DFT results

r²SCAN+rVV10 gives Y6Ge2BiTe3 (#12) a principal EFG component Vzz at the Ge site of 1.10 ×10²¹ V/m², a (Vxx − Vyy)/Vzz at the Ge site of 0.59, a magnitude of the Ge quadrupole coupling constant of 5.20 MHz, a maximum germanium nuclear quadrupole resonance (NQR) frequency of 0.842 MHz, a principal EFG component Vzz at the Bi site of 4.51 ×10²¹ V/m² and a (Vxx − Vyy)/Vzz at the Bi site of 0.66.

r2SCAN gives BeZn2O3 (#44) a principal EFG component Vzz at the Zn site of -2.05 ×10²¹ V/m², a (Vxx − Vyy)/Vzz at the Zn site of 0.98, a magnitude of the Zn quadrupole coupling constant of 6.06 MHz, a maximum zinc nuclear quadrupole resonance (NQR) frequency of 1.61 MHz, a principal EFG component Vzz at the Be site of -0.20 ×10²¹ V/m² and a (Vxx − Vyy)/Vzz at the Be site of 0.56.

r²SCAN+rVV10 gives TlRbGeOSeS (#12) a principal EFG component Vzz at the Rb site of 3.17 ×10²¹ V/m², a (Vxx − Vyy)/Vzz at the Rb site of 0.29, a magnitude of the Rb quadrupole coupling constant of 10.2 MHz, a maximum rubidium nuclear quadrupole resonance (NQR) frequency of 5.18 MHz, a principal EFG component Vzz at the Tl site of 11.8 ×10²¹ V/m² and a (Vxx − Vyy)/Vzz at the Tl site of 0.88.

r²SCAN+rVV10 gives CuGdBaSe3 (#63) a principal EFG component Vzz at the Ba site of 1.96 ×10²¹ V/m², a (Vxx − Vyy)/Vzz at the Ba site of 0.08, a magnitude of the Ba quadrupole coupling constant of 11.2 MHz, a maximum barium nuclear quadrupole resonance (NQR) frequency of 5.59 MHz, a principal EFG component Vzz at the Gd site of 2.46 ×10²¹ V/m² and a (Vxx − Vyy)/Vzz at the Gd site of 0.48.

r²SCAN+rVV10 predicts that C9H5ClN2O2 (#2) has a principal EFG component Vzz at the Cl site of 35.3 ×10²¹ V/m², a (Vxx − Vyy)/Vzz at the Cl site of 0.10, a magnitude of the Cl quadrupole coupling constant of 69.8 MHz and a maximum chlorine nuclear quadrupole resonance (NQR) frequency of 35.0 MHz.

r2SCAN predicts that AlRbSiO4 (#33) has a principal EFG component Vzz at the Rb site of 4.03 ×10²¹ V/m², a (Vxx − Vyy)/Vzz at the Rb site of 0.27, a magnitude of the Rb quadrupole coupling constant of 13.0 MHz, a maximum rubidium nuclear quadrupole resonance (NQR) frequency of 6.58 MHz, a principal EFG component Vzz at the Al site of -0.26 ×10²¹ V/m² and a (Vxx − Vyy)/Vzz at the Al site of 0.97.

r2SCAN gives CaYRh4Ge4 (P4/mmm) a principal EFG component Vzz at the Rh site of -1.33 ×10²¹ V/m² and a (Vxx − Vyy)/Vzz at the Rh site of 0.34.

r2SCAN gives AgZrSc2 (#44) a principal EFG component Vzz at the Zr site of 11.4 ×10²¹ V/m², a (Vxx − Vyy)/Vzz at the Zr site of 0.01, a magnitude of the Zr quadrupole coupling constant of 48.6 MHz, a maximum zirconium nuclear quadrupole resonance (NQR) frequency of 14.6 MHz, a principal EFG component Vzz at the Ag site of 4.04 ×10²¹ V/m² and a (Vxx − Vyy)/Vzz at the Ag site of 0.19.

r2SCAN predicts that Fe2ScBC (#63) has a principal EFG component Vzz at the Sc site of 3.25 ×10²¹ V/m², a (Vxx − Vyy)/Vzz at the Sc site of 0.09, a magnitude of the Sc quadrupole coupling constant of 17.3 MHz, a maximum scandium nuclear quadrupole resonance (NQR) frequency of 3.70 MHz, a principal EFG component Vzz at the Fe site of 2.82 ×10²¹ V/m² and a (Vxx − Vyy)/Vzz at the Fe site of 0.39.

r2SCAN gives Y4CON2 (I4/mmm) a principal EFG component Vzz at the C site of -0.72 ×10²¹ V/m², a (Vxx − Vyy)/Vzz at the C site of 0.00, a principal EFG component Vzz at the O site of 0.31 ×10²¹ V/m², a (Vxx − Vyy)/Vzz at the O site of 0.00, a magnitude of the O quadrupole coupling constant of 0.194 MHz and a maximum oxygen nuclear quadrupole resonance (NQR) frequency of 0.058 MHz.

r2SCAN predicts that ThCa2H8 (#71) has a principal EFG component Vzz at the Ca site of 1.10 ×10²¹ V/m², a (Vxx − Vyy)/Vzz at the Ca site of 0.35, a magnitude of the Ca quadrupole coupling constant of 1.09 MHz, a maximum calcium nuclear quadrupole resonance (NQR) frequency of 0.230 MHz, a principal EFG component Vzz at the Th site of 12.6 ×10²¹ V/m² and a (Vxx − Vyy)/Vzz at the Th site of 0.05.

r2SCAN predicts that Ta3Be2 (P4/mbm) has a principal EFG component Vzz at the Be site of 0.13 ×10²¹ V/m², a (Vxx − Vyy)/Vzz at the Be site of 0.25, a magnitude of the Be quadrupole coupling constant of 0.168 MHz and a maximum beryllium nuclear quadrupole resonance (NQR) frequency of 0.085 MHz.

r2SCAN gives CsUO3F (P21/m) a principal EFG component Vzz at the F site of -4.31 ×10²¹ V/m² and a (Vxx − Vyy)/Vzz at the F site of 0.75.

r²SCAN+rVV10 predicts that La4Se5S (Immm) has a principal EFG component Vzz at the S site of -1.58 ×10²¹ V/m², a (Vxx − Vyy)/Vzz at the S site of 0.42, a magnitude of the S quadrupole coupling constant of 2.66 MHz and a maximum sulfur nuclear quadrupole resonance (NQR) frequency of 1.37 MHz.

r2SCAN predicts that Zn2RhCa3 (#62) has a principal EFG component Vzz at the Rh site of 3.63 ×10²¹ V/m² and a (Vxx − Vyy)/Vzz at the Rh site of 0.73.

r2SCAN gives V4ZnC2S (P-6m2) a principal EFG component Vzz at the S site of 2.01 ×10²¹ V/m², a (Vxx − Vyy)/Vzz at the S site of 0.00, a magnitude of the S quadrupole coupling constant of 3.38 MHz and a maximum sulfur nuclear quadrupole resonance (NQR) frequency of 1.69 MHz.

r2SCAN predicts that Pt8LaCa3 (#160) has a principal EFG component Vzz at the La site of 0.19 ×10²¹ V/m², a (Vxx − Vyy)/Vzz at the La site of 0.00, a magnitude of the La quadrupole coupling constant of 0.939 MHz and a maximum lanthanum nuclear quadrupole resonance (NQR) frequency of 0.201 MHz.

r2SCAN gives PtHfGe (#62) a principal EFG component Vzz at the Hf site of -8.80 ×10²¹ V/m², a (Vxx − Vyy)/Vzz at the Hf site of 0.18, a magnitude of the Hf quadrupole coupling constant of 717 MHz, a maximum hafnium nuclear quadrupole resonance (NQR) frequency of 153 MHz, a principal EFG component Vzz at the Ge site of 5.37 ×10²¹ V/m² and a (Vxx − Vyy)/Vzz at the Ge site of 0.10.

r²SCAN+rVV10 predicts that InY2Se (#166) has a principal EFG component Vzz at the Y site of 0.90 ×10²¹ V/m², a (Vxx − Vyy)/Vzz at the Y site of 0.00, a principal EFG component Vzz at the In site of -22.9 ×10²¹ V/m², a (Vxx − Vyy)/Vzz at the In site of 0.00, a magnitude of the In quadrupole coupling constant of 428 MHz and a maximum indium nuclear quadrupole resonance (NQR) frequency of 71.3 MHz.

r²SCAN+rVV10 gives CuYBaTeS2 (#63) a principal EFG component Vzz at the Cu site of 2.30 ×10²¹ V/m², a (Vxx − Vyy)/Vzz at the Cu site of 0.54, a magnitude of the Cu quadrupole coupling constant of 12.2 MHz, a maximum copper nuclear quadrupole resonance (NQR) frequency of 6.40 MHz, a principal EFG component Vzz at the Te site of -8.69 ×10²¹ V/m² and a (Vxx − Vyy)/Vzz at the Te site of 0.32.

r2SCAN gives NiMo4V5 (#123) a principal EFG component Vzz at the Ni site of -2.22 ×10²¹ V/m², a (Vxx − Vyy)/Vzz at the Ni site of 0.00, a magnitude of the Ni quadrupole coupling constant of 8.71 MHz and a maximum nickel nuclear quadrupole resonance (NQR) frequency of 4.35 MHz.

r2SCAN gives RhLi4O4 (#2) a principal EFG component Vzz at the Rh site of -13.8 ×10²¹ V/m² and a (Vxx − Vyy)/Vzz at the Rh site of 0.13.

r²SCAN+U predicts that VRbCs2F6 (#166) has a principal EFG component Vzz at the Cs site of 0.73 ×10²¹ V/m², a (Vxx − Vyy)/Vzz at the Cs site of 0.01, a magnitude of the Cs quadrupole coupling constant of 0.061 MHz, a maximum cesium nuclear quadrupole resonance (NQR) frequency of 0.013 MHz, a principal EFG component Vzz at the Rb site of -0.29 ×10²¹ V/m² and a (Vxx − Vyy)/Vzz at the Rb site of 0.01.

r2SCAN predicts that Ni2EuB2C (#139) has a principal EFG component Vzz at the Ni site of 2.47 ×10²¹ V/m², a (Vxx − Vyy)/Vzz at the Ni site of 0.01, a magnitude of the Ni quadrupole coupling constant of 9.69 MHz, a maximum nickel nuclear quadrupole resonance (NQR) frequency of 4.84 MHz, a principal EFG component Vzz at the B site of -1.32 ×10²¹ V/m² and a (Vxx − Vyy)/Vzz at the B site of 0.00.